[r2SCAN+rVV10] LaPd3(110) [Pm-3m]/ScPt(110) [Pm-3m] stack: work of interfacial separation = 3.23 J/m², shortest nearest-neighbour distance across the interface = 2.50 Å, contact potential across the interface = 0.637 eV
[diffusion Monte Carlo on cohesion (with LDA's fixed nodes)] monoclinic TeSeO4 (Cc): cohesive energy E_coh from diffusion quantum Monte Carlo = 3.42 eV atom⁻¹
[DFT-LDA] triclinic C16H16N2S4 (P-1): calculated lowest direct bandgap = 1.767 eV
[r2SCAN meta-GGA] double perovskite La2MgGeO6, -2% biaxial strain parallel to (0001): mean atomic volume = 11.4 Å3/atom
[r2SCAN meta-GGA] orthorhombic Np2NiBaS4 (Cmcm): Ba 5d PDOS at EF (states/eV/Ba atom) = 0.025, Ni 3d PDOS at EF (states/eV/Ni atom) = 0.24, Np 6d PDOS at EF (states/eV/Np atom) = 0.078, Np 5f PDOS at EF (states/eV/Np atom) = 0.16, S 3p PDOS at EF (states/eV/S atom) = 0.034
[HSE06 hybrid DFT] cubic Pt3Rh (Pm-3m): wavenumber of the lowest-lying optical phonon at the Brillouin zone centre (negative if imaginary) = 131.8 cm-1
[r2SCAN+rVV10] tetragonal ZrS (P4/nmm): calculated density = 5.74 g/cm³, decomposition energy ΔEd (compound minus competing phases) = 199 meV atom⁻¹, cohesive energy Ec = 6.24 eV atom⁻¹, total density of states (TDOS) at EF = 0.66 per eV per atom
[r2SCAN+U] triclinic SnVO5P (P-1), at 300 kelvin: cubic anharmonicity of the forces at classical thermal amplitudes as a percentage of the harmonic term = 13, % of heat-carrying phonon scattering from 4ph processes = 15, coherence contribution to lattice thermal conductivity in percent = 15